DFT results

Task: estimate the DFT (PBEsol) result for Sc4SnSbTe2 (P2/m).
Answer: formation energy from the elements -1.03 eV/atom

Q: What does r2SCAN meta-GGA give for Ca3Ga2Al9 (Immm)?
A: The G is 32.0 GPa, the Young's modulus is 81.5 GPa, the Poisson's ratio σ is 0.27, the calculated density is 2.96 g cm⁻³, the bulk modulus (K) is 59.8 GPa and the universal anisotropic index is 0.17.

Task: estimate the HSE06 hybrid DFT result for CaFe2(SeO3)4 (P1).
Answer: maximum absolute local magnetic moment on Fe (atomic-sphere integration) 4.04 μ_B

Q: What does r2SCAN meta-GGA give for SrTi2Bi2O (P4/mmm)?
A: The G is 28.0 GPa, the Young's modulus is 73.9 GPa, the Poisson's ratio σ is 0.32, the calculated density is 7.37 g cm⁻³, the bulk modulus (K) is 66.0 GPa and the universal anisotropic index is 1.1.

Q: What does RPA, on RPBE's structures give for the (111) surface plane of LiPtZn2 (Fm-3m) (sites: 1) (remark: relaxed again to a volume 8% larger than its try's)?
A: The hydrogen adsorption energy in the random phase approximation is -0.21 eV.

Q: What does r2SCAN meta-GGA give for Hf3NbRu2 (P4/mmm)?
A: The average QTAIM charge of Hf is 1.28 e, the average QTAIM charge of Nb is -0.57 e and the average QTAIM charge of Ru is -1.64 e.

Q: What does PET-OMat-S (machine-learned potential) give for CuGeP2 (I-42d) ((001) biaxial strain, ε∥ = +2%, ε⊥ = 0)?
A: The frequency of the lowest Γ-point optical mode (negative values denote imaginary frequencies) is 100.3 cm^-1.

Task: estimate the r2SCAN meta-GGA result for Sr5Ga2As (I4/mcm).
Answer: n(Ga 4s) per atom summed over filled states 1.5, centroid of the occupied Ga 4s PDOS (EF = 0) -5.82 eV, n(Ga 4p) per atom summed over filled states 3.2, centroid of the occupied Ga 4p PDOS (EF = 0) -1.19 eV, n(As 4s) per atom summed over filled states 1.8 and centroid of the occupied As 4s PDOS (EF = 0) -10.28 eV

Task: estimate the r2SCAN meta-GGA result for Dy3CuGeS7 (P6_3).
Answer: G 33.6 GPa, Young's modulus 86.5 GPa, Poisson's ratio σ 0.29, calculated density 5.78 g cm⁻³, bulk modulus (K) 64.5 GPa and universal anisotropic index 1.5
When Dy3CuGeS7 (P63) is measured, the density is 5.839 g/cm³ (hexagonal, calculated from X-ray cell).

Task: estimate the r2SCAN+rVV10 result for MgAl2Te4 (I-42m) (at 600 K).
Answer: median velocity of phonons carrying heat along the best-conducting direction 1.4 km s⁻¹ and median phonon lifetime (heat-carrying modes, κ_max direction) 11 ps

Task: estimate the r2SCAN meta-GGA result for kotulskite (PdTe).
Answer: lattice parameter along the a axis 4.184 angstrom, cell parameter along the c axis 5.741 angstrom, calculated density 8.929 g cm⁻³, mean distance to the closest neighbouring atom 2.810 angstrom and shortest Pd–X distance (X any atom) 2.810 angstrom
In experiments on it, a = 4.135, c = 5.674 Å (NiAs type) and the density is 9.18 g/cm³ (kotulskite, nickeline type).

Q: What does r2SCAN meta-GGA give for a random alloy of Bi0.5Sb0.5O2 (C2/c)?
A: The average bismuth–oxygen nearest-neighbour (NN) separation is 2.16 angstrom and the average antimony–oxygen nearest-neighbour (NN) separation is 2.04 angstrom.

Q: What does r2SCAN+U give for AgBiCu2F8 (I422)?
A: The largest on-site spin moment (sphere-integrated) is 0.78 μ_B and the energy by which the best altermagnetic configuration is favored over the best non-altermagnetic one is -1.3 meV per magnetic atom.

Q: What does r2SCAN meta-GGA give for Co7Rh (P-6m2)?
A: The d ln M/d ln V is 0.70 and the bulk modulus (K) is 221 GPa.

Q: What does r2SCAN+U give for Fr2Pu3O8(TeO3)2 (P-1)?
A: The magnetization M is 0.29 Bohr magnetons per atom.

Task: estimate the r2SCAN meta-GGA result for Zr3Mn2Au (P4/mmm).
Answer: intraband plasma frequency 4.76 eV, RMS Fermi velocity 4.92 ×10⁵ m/s, figure of merit ρ0λ 11.3 ×10⁻¹⁶ Ω m², minimum unscreened plasma frequency 4.29 eV, maximum plasma frequency 4.97 eV and ρ × λ (best axis) 10.1 ×10⁻¹⁶ Ω m²